Calculated properties

Ba₂AgCuS₂F₂ (P4̄m2) by r2SCAN shifted to the HSE06 gap → long-wavelength refractive index 2.19, electronic part of the relative permittivity (εel) 4.80, RI at 589 nm 2.30, long-wavelength birefringence 0.078, birefringence at 589 nm 0.112, threshold energy for direct absorption of 1 per micrometer 2.76 eV